{"formula": "beta-tridymite silicon(IV) oxide", "sg": "P6_3/mmc", "xc": "r2SCAN meta-GGA", "cell volume V [Å³]": 202.8, "number of formula units Z": 4}
{"formula": "rhombohedral PbGeSe2", "sg": "R-3m", "xc": "DFT (PBEsol)", "cell volume V (hexagonal axes) [Å³]": 594.2, "number of atoms in the cell": 24}
{"formula": "trigonal Pd3P2S8 (palladium thiophosphate)", "sg": "P-3m1", "xc": "r2SCAN0", "cell volume V [Å³]": 314.1, "number of atoms in the cell": 13}
{"formula": "Cs6Pb5AuBr18", "sg": "P-1", "xc": "r2SCAN+rVV10", "cell volume V [Å³]": 2282, "number of atoms in the cell": 60, "volume per atom [Å³]": 38.04}
{"formula": "orthorhombic Ba7SbSe5", "sg": "Cmcm", "xc": "r2SCAN+rVV10", "cell volume V [Å³]": 2005, "number of atoms in the cell": 52}
{"formula": "tetragonal Ta2Co", "sg": "I4/mcm", "xc": "r2SCAN meta-GGA", "cell volume V (12 atoms) [Å³]": 183.5}
{"formula": "orthorhombic K2SrCu4O8", "sg": "Immm", "xc": "r2SCAN meta-GGA", "cell volume V [Å³]": 459.0, "number of formula units Z": 2, "volume per atom [Å³]": 15.30}
{"formula": "CuHg2AlSe4", "sg": "Pmn21", "xc": "r2SCAN meta-GGA", "cell volume V [Å³]": 405.3, "number of atoms in the cell": 16}
{"formula": "cubic Pd3VTe4", "sg": "P-43m", "xc": "r2SCAN+rVV10", "cell volume V (8 atoms) [Å³]": 211.6, "volume per atom [Å³]": 26.45}
{"formula": "monoclinic ordered SnSe1.75S0.25", "sg": "Cm", "xc": "rVV10", "cell volume V (24 atoms) [Å³]": 639.1}
{"formula": "rhombohedral Hg5Zn2Se3Te4", "sg": "R3m", "xc": "r2SCAN meta-GGA", "cell volume V (hexagonal axes, 42 atoms) [Å³]": 1299}
{"formula": "orthorhombic KAlTe2", "sg": "Cccm", "xc": "SevenNet-l3i5+D3(BJ) (machine-learned potential)", "cell volume V (Z = 4) [Å³]": 551.6}
{"formula": "Mg2TiGeO6", "sg": "R3", "xc": "DFT (PBEsol)", "cell volume V (hexagonal axes) [Å³]": 298.3, "number of formula units Z": 3}
{"formula": "cubic AcHO", "sg": "F-43m", "xc": "r2SCAN meta-GGA", "cell volume V [Å³]": 205.7, "number of formula units Z": 4}
{"formula": "trigonal KBe2H5", "sg": "P321", "xc": "r2SCAN meta-GGA", "cell volume V (8 atoms) [Å³]": 90.16}
{"formula": "monoclinic Al2GaP3", "sg": "Cc", "xc": "DFT (PBE)", "cell volume V [Å³]": 505.4, "number of formula units Z": 4, "volume per atom [Å³]": 21.06}
{"formula": "trigonal Rb2SnH6", "sg": "P-3m1", "xc": "MACE-MPA-0 (machine-learned potential)", "cell volume V (Z = 1) [Å³]": 147.6}
{"formula": "orthorhombic Ca2SnO4 (dicalcium stannate)", "sg": "Pmc2_1", "xc": "r2SCAN meta-GGA", "cell volume V [Å³]": 360.9, "number of atoms in the cell": 28, "volume per atom [Å³]": 12.89}
{"formula": "tetragonal Mg2SSe", "sg": "P-4m2", "xc": "PET-OMat-S+D3(BJ) (machine-learned potential)", "cell volume V [Å³]": 95.97, "number of formula units Z": 1, "volume per atom [Å³]": 23.99}
{"formula": "Li2TiTeO6", "sg": "Pmm2", "xc": "CHGNet 0.3.0 (machine-learned potential)", "cell volume V [Å³]": 120.0, "number of formula units Z": 1}
{"formula": "tetragonal GeV2C2Sn", "sg": "I-4m2", "xc": "DFT (PBEsol)", "cell volume V [Å³]": 190.3, "number of formula units Z": 2}
{"formula": "cubic TlPbI3 (thallium lead triiodide)", "sg": "Pm-3m", "xc": "SevenNet-0 (machine-learned potential)", "cell volume V [Å³]": 251.2, "number of formula units Z": 1}
{"formula": "Suzuki-type Li6MgBr8", "xc": "PET-MAD-S 1.6 (machine-learned potential)", "cell volume V [Å³]": 1317, "number of formula units Z": 4, "volume per atom [Å³]": 21.95}
{"formula": "monoclinic LaLuSeS", "sg": "Cm", "xc": "BEEF-vdW", "cell volume V [Å³]": 193.6, "number of formula units Z": 2}